## C12H18N4Se2 [C2/c]
r2SCAN+rVV10 results
E above hull: 154 meV atom⁻¹
cohesive energy (E_coh): 4.49 eV/atom
mass density: 1.87 g/cm3

## Ca4Ag2AuIn [R-3m]
DFT (r2SCAN) results
absorptive part of the interband relative permittivity at 3 eV: 7.9
absorptive part of the interband relative permittivity at 5 eV: 4.4

## HfOS [P213], electrons
r2SCAN + SOC results
peak relaxation-time-normalized power factor at room temperature: 15 ×10¹⁰ W/(m K² s)
peak relaxation-time-normalized power factor at 600 K: 38 ×10¹⁰ W/(m K² s)
peak relaxation-time-normalized power factor at 900 K: 57 ×10¹⁰ W/(m K² s)

## Y2InGaAl3N7 [Cm]
DFT (PBEsol) results
cell volume per atom: 13.1 A^3/atom

## Ca3Ni4B4N3 [I4/mmm]
DFT (r2SCAN) results
V_zz(Ni): 2.84 ×10²¹ V/m²
electric field gradient asymmetry η at the nickel nucleus: 0.08
magnitude of e²qQ/h at the Ni site: 11.1 MHz
highest-frequency Ni NQR line: 5.58 MHz

## BaAgW2O8 [P-1]
r2SCAN and HSE06 results
static dielectric constant: 14.7

## Ag4AuZn4 [I4/mmm]
DFT (r2SCAN) results
absorptive part of the interband relative permittivity at 3 eV: 8.1
absorptive part of the interband relative permittivity at 5 eV: 3.4

## Hf6RuRh5 [Cmmm]
DFT (r2SCAN) results
V_zz(Ru): -1.44 ×10²¹ V/m²
electric field gradient asymmetry η at the ruthenium nucleus: 0.31
magnitude of e²qQ/h at the Ru site: 16.1 MHz
highest-frequency Ru NQR line: 4.73 MHz

## Cs3RbLi3Te3 [P4/nmm]
DFT (PBEsol) results
cell volume per atom: 39.0 A^3/atom

## Y3GaS6 [Cmc2_1], Ga antisite on the S site (GaS), at (0, 0.46, 0.77), Wyckoff 4a
r2SCAN with HSE06 band edges results
remark: further charges may be stable
transition level ε(0/-) measured from the VBM: 2.18 eV
transition level ε(0/-) measured down from the CBM: 0.91 eV
transition level ε(-/2-) measured from the VBM: 2.73 eV
transition level ε(-/2-) measured down from the CBM: 0.36 eV
transition level ε(2-/3-) measured from the VBM: 3.09 eV
transition level ε(2-/3-) measured down from the CBM: 0.00 eV

## Mg2CdZnO4 [I-42m]
DFT (r2SCAN) results
F_vib including zero-point energy at 50 K: 64 meV atom⁻¹
F_vib including zero-point energy at 100 K: 62 meV atom⁻¹
F_vib including zero-point energy at 200 K: 53 meV atom⁻¹
F_vib including zero-point energy at 298 K: 36 meV atom⁻¹
F_vib including zero-point energy at 600 K: -52 meV atom⁻¹
F_vib including zero-point energy at 1000 K: -225 meV atom⁻¹

## Ni2VRe2AsO14 [P-31c]
r2SCAN+U+rVV10 results
mass density: 5.78 g/cm3
energy relative to the most stable decomposition products: 51 meV atom⁻¹

## calcium hexafluorotitanate [Fm-3m], (001) biaxial strain, ε = +2%
hybrid DFT (HSE06) results
remark: doubtful
CBM effective mass: 5.06 m_0

## ScMoAl [Amm2]
DFT (r2SCAN) results
C44: 63.5 GPa
C55: 51.5 GPa
C66: 47.5 GPa

## SrCuAlSe3 [P2_1/m]
DFT (r2SCAN) results
remark: without LO-TO splitting
maximum zone-center phonon frequency (no LO-TO splitting): 321 1/cm

## RbTl2IF2 [P2_1/m]
r2SCAN + SOC results
VB spin splitting: 0.00 meV
k-linear spin-splitting coefficient of the valence band: 0.00 eV Å
conduction-band spin splitting: 0.00 meV
conduction-band spin-splitting constant α: 0.00 eV Å

## ZrSi2 (010) contact to OsAs2 (010)
r2SCAN+rVV10 with HSE06 band edges results
remark: this method failed a lab check: a barrier's change between two metals on one substrate
n-type barrier height: 0.22 eV
p-type barrier height: 1.04 eV

## Ti2Co3Ni [R-3m]
DFT (r2SCAN) results
unscreened free-electron (Drude) plasma energy: 3.59 eV
lowest bulk plasmon energy: 9.86 eV
plasmonic FOM (−Re ε/Im ε) at 633 nm: 0.25
solar absorptance at zero transmittance: 36 %
light transmittance τ_v of a 10 nm layer: 19 %
width of the photon-energy range with hyperbolic dispersion: 0.00 eV

## BaRhOF4 [Pbcm]
DFT (r2SCAN) results
average volume of barium atoms by Bader partitioning: 23.1 Å³
average volume of rhodium atoms by Bader partitioning: 10.7 Å³
average volume of oxygen atoms by Bader partitioning: 11.9 Å³
average volume of fluorine atoms by Bader partitioning: 13.2 Å³

## TiTaTe4 [P2/m]
r2SCAN+rVV10 results
layer strain upon isolation from the bulk: -0.2 %
stacking period per layer in the parent crystal: 6.77 Å
closest atomic contact between neighboring layers: 3.92 Å

## Sn3Se2Te [P21/m]
DFT (PBEsol) results
G_Hill: 31.06 GPa
Young's modulus E in the Hill approximation: 77.79 GPa
VRH Poisson's ratio: 0.252
polycrystalline longitudinal elastic wave velocity v_l: 3.831 km/s
aggregate shear-wave velocity V_S: 2.205 km/s
elastic Debye temperature θ_D: 240.7 K

## C12H12N4 [P2_1/c]
r2SCAN+rVV10 results
C44: 10.5 GPa
C55: 5.2 GPa
C66: 2.0 GPa
C15: -1.7 GPa
C25: -0.9 GPa
C35: 2.4 GPa

## Ti4CuInC2 [P-6m2]
DFT (r2SCAN) results
average volume of titanium atoms by Bader partitioning: 10.0 Å³
average volume of copper atoms by Bader partitioning: 20.1 Å³
average volume of indium atoms by Bader partitioning: 25.2 Å³
average volume of carbon atoms by Bader partitioning: 13.3 Å³

## Ba3Ir2NbO9 [P6_3/mmc]
DFT (r2SCAN) results
shear modulus μ: 67.0 GPa
Young's modulus: 176 GPa
Poisson ratio (ν): 0.31
mass density: 8.33 g/cm3
bulk modulus B: 155 GPa
universal anisotropy index A^U: 0.07